KLi2Sb (Pmmn) was studied in DFT (r2SCAN), where its electron density-of-states effective mass equals 0.328 m0, its effective electron mass mn* in the direction of lowest mass equals 0.227 m0, its effective electron mass mn* in the direction of largest mass equals 0.442 m0, its splitting between the lowest and next conduction bands at the conduction band minimum equals 0.56 eV, its valence-band DOS effective mass equals 0.951 m0 and its hole effective mass in the lightest direction equals 0.195 m0. CrRuP4 (P2/m) was studied in DFT (r2SCAN), where its electron density-of-states effective mass equals 2.97 m0, its effective electron mass mn* in the direction of lowest mass equals 0.67 m0, its effective electron mass mn* in the direction of largest mass equals 3.56 m0, its splitting between the lowest and next conduction bands at the conduction band minimum equals 0.62 eV, its valence-band DOS effective mass equals 3.10 m0 and its hole effective mass in the lightest direction equals 1.06 m0. AgH2F3 (Immm, no. 71) was studied in r2SCAN+D4, where its electron density-of-states effective mass equals 0.59 m0, its minimum interband spacing to the next-higher band over near-edge electron states equals 5.00 eV, its effective electron mass mn* in the direction of lowest mass equals 0.57 m0, its effective electron mass mn* in the direction of largest mass equals 0.61 m0, its splitting between the lowest and next conduction bands at the conduction band minimum equals 5.00 eV and its valence-band DOS effective mass equals 8.21 m0. 6H-PbI2 (P3m1) was studied in r2SCAN+rVV10, where its electron density-of-states effective mass equals 0.48 m0, its effective electron mass mn* in the direction of lowest mass equals 0.27 m0, its effective electron mass mn* in the direction of largest mass equals 2.29 m0, its splitting between the lowest and next conduction bands at the conduction band minimum equals 0.15 eV, its valence-band DOS effective mass equals 1.05 m0 and its hole effective mass in the lightest direction equals 0.86 m0. Within r2SCAN+rVV10, cubic Cs2AgSbCl6 is found to have an electron density-of-states effective mass of 0.93 m0, an effective electron mass mn* in the direction of lowest mass of 0.37 m0, an effective electron mass mn* in the direction of largest mass of 0.37 m0, a splitting between the lowest and next conduction bands at the conduction band minimum of 2.10 eV, a valence-band DOS effective mass of 1.12 m0 and a hole effective mass in the lightest direction of 0.42 m0. CuSe2Cl (P21/c, no. 14) was studied in r2SCAN+D4, where its electron density-of-states effective mass equals 1.02 m0, its minimum interband spacing to the next-higher band over near-edge electron states equals 0.20 eV, its effective electron mass mn* in the direction of lowest mass equals 0.68 m0, its effective electron mass mn* in the direction of largest mass equals 2.15 m0, its splitting between the lowest and next conduction bands at the conduction band minimum equals 0.46 eV and its valence-band DOS effective mass equals 3.36 m0. BiNbO4 (C2/c, no. 15) was studied in DFT (r2SCAN), where its electron density-of-states effective mass equals 3.11 m0, its effective electron mass mn* in the direction of lowest mass equals 0.61 m0, its effective electron mass mn* in the direction of largest mass equals 13.55 m0, its splitting between the lowest and next conduction bands at the conduction band minimum equals 0.57 eV, its valence-band DOS effective mass equals 2.02 m0 and its hole effective mass in the lightest direction equals 0.55 m0. Within DFT (r2SCAN), NaInO2 (R-3m) is found to have an electron density-of-states effective mass of 0.304 m0, an effective electron mass mn* in the direction of lowest mass of 0.286 m0, an effective electron mass mn* in the direction of largest mass of 0.36 m0, a splitting between the lowest and next conduction bands at the conduction band minimum of 3.98 eV, a valence-band DOS effective mass of 11.237 m0 and a hole effective mass in the lightest direction of 2.096 m0. CaMn5As4 (P-3m1, no. 164) was studied in DFT (r2SCAN), where its electron density-of-states effective mass equals 2.95 m0, its effective electron mass mn* in the direction of lowest mass equals 0.80 m0, its effective electron mass mn* in the direction of largest mass equals 1.02 m0, its splitting between the lowest and next conduction bands at the conduction band minimum equals 0.22 eV, its valence-band DOS effective mass equals 0.76 m0 and its hole effective mass in the lightest direction equals 0.22 m0. Within r2SCAN+D4, demicheleite-(I) (BiSI) is found to have an electron density-of-states effective mass of 1.26 m0, a minimum interband spacing to the next-higher band over near-edge electron states of 0.00 eV, an effective electron mass mn* in the direction of lowest mass of 0.25 m0, an effective electron mass mn* in the direction of largest mass of 1.63 m0, a splitting between the lowest and next conduction bands at the conduction band minimum of 0.10 eV and a valence-band DOS effective mass of 4.63 m0. 1T-HfSe2 (P-3m1) was studied in r2SCAN+D4, where its electron density-of-states effective mass equals 1.86 m0, its minimum interband spacing to the next-higher band over near-edge electron states equals 2.51 eV, its effective electron mass mn* in the direction of lowest mass equals 0.39 m0, its effective electron mass mn* in the direction of largest mass equals 1.92 m0, its splitting between the lowest and next conduction bands at the conduction band minimum equals 2.74 eV and its valence-band DOS effective mass equals 1.10 m0. Within DFT (r2SCAN), AgHg2AsO4 (Pbam) is found to have an electron density-of-states effective mass of 0.30 m0, an effective electron mass mn* in the direction of lowest mass of 0.17 m0, an effective electron mass mn* in the direction of largest mass of 0.48 m0, a splitting between the lowest and next conduction bands at the conduction band minimum of 1.96 eV, a valence-band DOS effective mass of 0.92 m0 and a hole effective mass in the lightest direction of 0.48 m0. MgGeN2 (I-42d, no. 122) was studied in DFT (r2SCAN), where its electron density-of-states effective mass equals 0.25 m0, its effective electron mass mn* in the direction of lowest mass equals 0.24 m0, its effective electron mass mn* in the direction of largest mass equals 0.27 m0, its splitting between the lowest and next conduction bands at the conduction band minimum equals 0.74 eV, its valence-band DOS effective mass equals 1.32 m0 and its hole effective mass in the lightest direction equals 0.87 m0. Within r2SCAN+rVV10, Y2GeI2 (R-3m) is found to have an electron density-of-states effective mass of 1.93 m0, an effective electron mass mn* in the direction of lowest mass of 0.26 m0, an effective electron mass mn* in the direction of largest mass of 10.7 m0, a splitting between the lowest and next conduction bands at the conduction band minimum of 2.44 eV, a valence-band DOS effective mass of 1.96 m0 and a hole effective mass in the lightest direction of 0.64 m0. Within r2SCAN+D4, CdCl2 (I41/amd) is found to have an electron density-of-states effective mass of 0.42 m0, a minimum interband spacing to the next-higher band over near-edge electron states of 0.73 eV, an effective electron mass mn* in the direction of lowest mass of 0.37 m0, an effective electron mass mn* in the direction of largest mass of 0.55 m0, a splitting between the lowest and next conduction bands at the conduction band minimum of 0.81 eV and a valence-band DOS effective mass of 16.45 m0. CuHgSCl (Pmc21, no. 26) was studied in r2SCAN+D4, where its electron density-of-states effective mass equals 0.35 m0, its minimum interband spacing to the next-higher band over near-edge electron states equals 0.69 eV, its effective electron mass mn* in the direction of lowest mass equals 0.28 m0, its effective electron mass mn* in the direction of largest mass equals 0.56 m0, its splitting between the lowest and next conduction bands at the conduction band minimum equals 0.79 eV and its valence-band DOS effective mass equals 4.08 m0. Ge4Te3I2 (P-3m1, no. 164) was studied in r2SCAN+rVV10, where its electron density-of-states effective mass equals 1.16 m0, its effective electron mass mn* in the direction of lowest mass equals 0.34 m0, its effective electron mass mn* in the direction of largest mass equals 13.08 m0, its splitting between the lowest and next conduction bands at the conduction band minimum equals 0.00 eV, its valence-band DOS effective mass equals 0.17 m0 and its hole effective mass in the lightest direction equals 0.07 m0. InGaS3 (R3m, no. 160) was studied in r2SCAN+rVV10, where its electron density-of-states effective mass equals 0.21 m0, its effective electron mass mn* in the direction of lowest mass equals 0.19 m0, its effective electron mass mn* in the direction of largest mass equals 0.31 m0, its splitting between the lowest and next conduction bands at the conduction band minimum equals 2.14 eV, its valence-band DOS effective mass equals 8.19 m0 and its hole effective mass in the lightest direction equals 1.29 m0. Within r2SCAN+rVV10, TlGaS3 (Cmc21, no. 36) is found to have an electron density-of-states effective mass of 0.20 m0, an effective electron mass mn* in the direction of lowest mass of 0.20 m0, an effective electron mass mn* in the direction of largest mass of 0.25 m0, a splitting between the lowest and next conduction bands at the conduction band minimum of 1.20 eV, a valence-band DOS effective mass of 3.74 m0 and a hole effective mass in the lightest direction of 0.77 m0. Within DFT (r2SCAN), PbGe3S4 (Pm, no. 6) is found to have an electron density-of-states effective mass of 0.62 m0, an effective electron mass mn* in the direction of lowest mass of 0.10 m0, an effective electron mass mn* in the direction of largest mass of 1.29 m0, a splitting between the lowest and next conduction bands at the conduction band minimum of 1.53 eV, a valence-band DOS effective mass of 1.11 m0 and a hole effective mass in the lightest direction of 0.37 m0. Within r2SCAN+U, rhombohedral LaFeO3 (R-3c) is found to have an electron density-of-states effective mass of 25.68 m0, a minimum interband spacing to the next-higher band over near-edge electron states of 0.03 eV, an effective electron mass mn* in the direction of lowest mass of 14.77 m0, an effective electron mass mn* in the direction of largest mass of 19.19 m0, a splitting between the lowest and next conduction bands at the conduction band minimum of 0.06 eV and a valence-band DOS effective mass of 3.49 m0. Within r2SCAN+rVV10, Cs2AgBiCl6 double perovskite is found to have an electron density-of-states effective mass of 0.98 m0, an effective electron mass mn* in the direction of lowest mass of 0.39 m0, an effective electron mass mn* in the direction of largest mass of 0.39 m0, a splitting between the lowest and next conduction bands at the conduction band minimum of 1.99 eV, a valence-band DOS effective mass of 1.18 m0 and a hole effective mass in the lightest direction of 0.46 m0. KAsO2 (Pbcm, no. 57) was studied in DFT (r2SCAN), where its electron density-of-states effective mass equals 3.63 m0, its effective electron mass mn* in the direction of lowest mass equals 1.70 m0, its effective electron mass mn* in the direction of largest mass equals 3.81 m0, its splitting between the lowest and next conduction bands at the conduction band minimum equals 0.49 eV, its valence-band DOS effective mass equals 10.74 m0 and its hole effective mass in the lightest direction equals 6.60 m0. Within DFT (r2SCAN), CdZnGe2O6 (R-3, no. 148) is found to have an electron density-of-states effective mass of 0.25 m0, an effective electron mass mn* in the direction of lowest mass of 0.25 m0, an effective electron mass mn* in the direction of largest mass of 0.25 m0, a splitting between the lowest and next conduction bands at the conduction band minimum of 2.84 eV, a valence-band DOS effective mass of 15.78 m0 and a hole effective mass in the lightest direction of 4.08 m0.